First-principles data

formula & symmetry & system & observed & functional & remark & result \\
\hline
Fm-3m HfB12(100) on P21/c TaON(100) & - & - & - & r2SCAN+rVV10 & - & shortest film–substrate distance 1.47 angstrom; interface dipole -0.732 eV \\
Y2Be2FeSi2O10 & P21/c & - & density = 4.25 g/cm³ (gadolinite-(Y)) & r2SCAN+U & - & formation energy relative to the convex hull 0.0 meV per atom; density 4.39 g/cm3 \\
cubic AuCa2Sb & Fm-3m, cubic & Ca-site vacancy & - & HSE06 & - & (0/-) charge transition level above the VBM 0.00 eV; (0/-) charge transition level below the CBM 0.36 eV; (-/2-) charge transition level above the VBM 0.00 eV; (-/2-) charge transition level below the CBM 0.36 eV \\
tetragonal Al2IrMgBa & P4/mmm, tetragonal & - & - & r²SCAN & - & volume-normalised absorption cross-section of a small spherical particle in water over 400–700 nm 10 μm²/μm³; volume-normalised absorption cross-section of a small spherical particle in water over 700–1350 nm 4.0 μm²/μm³ \\
BAs & - & Ti migration by the interstitial mechanism, zinc-blende, charge +1, unpaired electrons: 3 & - & RPA+ on r2SCAN's orbitals & If the spin changes on the way, to 1 unpaired electrons, the barrier in r2SCAN could be as low as 2.75 eV; If the spin changes on the way, to 1 unpaired electrons, the barrier in HSE06 could be as low as 2.76 eV; this method missed its lab check & migration barrier in all three dimensions 3.37 eV \\
monoclinic Sn4In2Ba3 & C2/m, monoclinic & - & - & r²SCAN & - & elastic stiffness constant C46 -0.6 GPa \\
α-Al2O3 & R-3c, rhombohedral & C–Hf complex (C_Al–Hf_Al) & - & HSE06 & C_Al–Hf_Al(-4) can rearrange into a lower defect; C_Al–Hf_Al(-4) has rearranged away from the named sites; the host may rearrange around C_Al–Hf_Al(-4); C_Al–Hf_Al(-4) may not be converged & defect magnetic moment μ in the q = -4 state 0 μB \\
La7MnCl12 & R-3 & - & - & r2SCAN+rVV10 & - & CBM effective mass 1.90 m0 \\
Ho3Pd4Ge4 & Immm & - & - & r²SCAN & - & plasma frequency along the a axis 3.6 eV; b-axis plasma energy 2.7 eV; c-axis plasma frequency 2.9 eV \\
rhombohedral MnTi3Ta2 & R-3m, rhombohedral & - & - & HSE06 & without LO-TO splitting & highest Γ-point phonon frequency 349 cm⁻¹ \\
trigonal FeMnSi & P3m1, trigonal & - & - & r²SCAN & - & volume-normalised absorption cross-section of a small spherical particle in water over 400–700 nm 8.9 μm²/μm³; volume-normalised absorption cross-section of a small spherical particle in water over 700–1350 nm 3.2 μm²/μm³ \\
Pt2Ag8Au & C2/m & - & - & r²SCAN & - & avg. Im ε_inter for λ from 800 to 2500 nm 29 \\
In4TeSeS2 & P1 & Cm order with 30% unlike pairs & - & HSE06+D3 & - & average volume per atom 30.2 Å3/atom \\
rhombohedral ZrSiO3 & R-3, rhombohedral & - & - & r2SCAN+U+rVV10 & - & density 4.59 g/cm3; formation energy ΔEcp relative to the most competing phases 443 meV per atom \\
NaGaAs & C2/m & - & - & LDA & - & wavenumber of the lowest-lying optical phonon at the Brillouin zone centre (negative if imaginary) 77.64 cm⁻¹ \\
orthorhombic Y2BaO4 & Pnma, orthorhombic & O-site vacancy, site 4c at 0.07 0.25 0.57 & - & r2SCAN with HSE06 band edges & further charges may be stable & emission FWHM at 300 K for hole capture in charge state +1 0.59 eV \\